DFT results

Within r2SCAN meta-GGA, the (001) surface of La2NiAl4Ge2 in I4/mmm (ending in La over Ge) is found to have a tensile surface stress averaged over directions of -0.4 N/m. Within r2SCAN meta-GGA, a (100) slab of VWMo₂ in #225 (half a plane of Mo termination above VW) is found to have a tensile surface stress averaged over directions of 1.7 N/m. Within r²SCAN+rVV10, a (110) slab of CuC₄ONH₇Cl in #12 (O termination above H) is found to have a tensile surface stress averaged over directions of 0.0 N/m. Within r²SCAN+rVV10, a (001) slab of AuSnAs in #5 (Sn termination above Au) is found to have a tensile surface stress averaged over directions of 0.5 N/m. A (001) slab of Ba₅In₅O₁₂ in #2 (half a plane of O termination above BaInO) was studied in r2SCAN meta-GGA, where its tensile surface stress averaged over directions equals -0.6 N/m. Within r2SCAN meta-GGA, a (0001) slab of ThAuSi in #187 (half a plane of Th termination above AuSi) is found to have a tensile surface stress averaged over directions of -0.3 N/m. Within r2SCAN meta-GGA, the (11-2) surface of Pd5Ge in C2/m (ending in 2 Pd over PdGe) is found to have a tensile surface stress averaged over directions of 1.9 N/m. A (120) slab of LiB₆C in #38 (LiB termination above 2 B) was studied in r2SCAN meta-GGA, where its tensile surface stress averaged over directions equals 0.2 N/m. A (110) slab of pyrochlore gadolinium ruthenate (half a plane of O termination above half a plane of GdRu, half a plane of O and GdRuO₃) was studied in r2SCAN meta-GGA, where its tensile surface stress averaged over directions equals 0.9 N/m. Within r2SCAN meta-GGA, a (201) slab of Y₂CoB₁₀ in #55 (2 B termination above B) is found to have a tensile surface stress averaged over directions of 1.4 N/m. A (111) slab of cerium diantimonide in #64 (Sb termination above Ce and Ce) was studied in r²SCAN+rVV10, where its tensile surface stress averaged over directions equals 0.9 N/m. A (100) slab of rhodium triarsenide in #204 (half a plane of As termination above As and Rh) was studied in r2SCAN meta-GGA, where its tensile surface stress averaged over directions equals 1.0 N/m. The (10-2) surface of Rb2Ni(SeO4)2·6H2O in P21/c (ending in half a plane of H over half a plane of H and H) was studied in r²SCAN+U, where its tensile surface stress averaged over directions equals 0.4 N/m. Within r2SCAN meta-GGA, a (101̄0) slab of UPdSb in #194 (PdSb termination above 2 U) is found to have a tensile surface stress averaged over directions of 2.0 N/m. A (120) slab of AgCu₂PS₄ in #31 (CuS termination above Ag, S and 2 S) was studied in r2SCAN meta-GGA, where its tensile surface stress averaged over directions equals -0.1 N/m. A (001) slab of Ta₄CoP in #124 (half a plane of CoP termination above 4 Ta) was studied in r2SCAN meta-GGA, where its tensile surface stress averaged over directions equals 2.2 N/m. The (001) surface of Ag5(PO4)Se in P4/nmm (ending in Se over 4 Ag) was studied in r2SCAN meta-GGA, where its tensile surface stress averaged over directions equals -0.3 N/m. A (100) slab of calcium pyroniobate in #4 (O termination above Nb, O and NbO) was studied in r2SCAN meta-GGA, where its tensile surface stress averaged over directions equals 0.9 N/m. Within r²SCAN+U+rVV10, a (010) slab of CoAuF₆ in #2 (F termination above F and F) is found to have a tensile surface stress averaged over directions of 0.0 N/m. Within r2SCAN meta-GGA, a (112̄0) slab of Ti₆GaN in #148 (Ti termination above Ti and Ti) is found to have a tensile surface stress averaged over directions of 1.8 N/m. Within r2SCAN meta-GGA, a (101̄1) slab of HgMo₆S₈ in #148 (half a plane of Hg termination above S) is found to have a tensile surface stress averaged over directions of -0.4 N/m. A (101̄1) slab of CeCo₃B₂ in #191 (half a plane of Co termination above B) was studied in r2SCAN meta-GGA, where its tensile surface stress averaged over directions equals 2.8 N/m. Within r2SCAN meta-GGA, a (116) slab of BaCu₂Sb₂ in #139 (CuSb₂ termination above Ba₃Cu₄Sb₂) is found to have a tensile surface stress averaged over directions of 0.3 N/m. Within r2SCAN meta-GGA, a (011) slab of MnP-type palladium monosilicide (Si termination above Pd) is found to have a tensile surface stress averaged over directions of -0.2 N/m. The (010) surface of EuSn in Cmcm (ending in Eu over Sn) was studied in r2SCAN meta-GGA, where its tensile surface stress averaged over directions equals 0.3 N/m. Within r2SCAN meta-GGA, a (010) slab of Ti₃Rh₅ in #55 (half a plane of TiRh termination above Rh) is found to have a tensile surface stress averaged over directions of 1.9 N/m. A (103) slab of SrPtCuGa₂ in #129 (CuGa termination above Pt) was studied in r2SCAN meta-GGA, where its tensile surface stress averaged over directions equals 0.8 N/m. A (011) slab of CsKMo₃O₁₀ in #2 (O termination above O and CsO) was studied in r2SCAN meta-GGA, where its tensile surface stress averaged over directions equals 0.2 N/m. Within r2SCAN meta-GGA, the (010) surface of TlCuHfSe3 in Cmcm (ending in half a plane of Tl over 2 Se) is found to have a tensile surface stress averaged over directions of 0.2 N/m. Within r2SCAN meta-GGA, a (010) slab of Y₇Pd₂Se₂ in #44 (half a plane of YSe₂ termination above Y) is found to have a tensile surface stress averaged over directions of 0.4 N/m. A (100) slab of YMnSe₃ in #62 (Se termination above Y) was studied in r2SCAN meta-GGA, where its tensile surface stress averaged over directions equals 1.1 N/m. Within r2SCAN meta-GGA, the (011) surface of BaGe5 in Imma (ending in Ge over Ge and Ge) is found to have a tensile surface stress averaged over directions of 0.5 N/m.